With DFT-r2SCAN, we obtain for Ni₄Pt [I4/m] a real part of the dielectric constant at a wavelength of 633 nm of -16 and an imaginary permittivity ε″ at 633 nm of 24. Calculations on Ga₅Al₆ [C2/m] with DFT-r2SCAN yield a C_abs/V of a small sphere in water (400–700 nm) of 2.4 μm²/μm³ and a C_abs/V of a small sphere in water (700–1350 nm) of 0.79 μm²/μm³.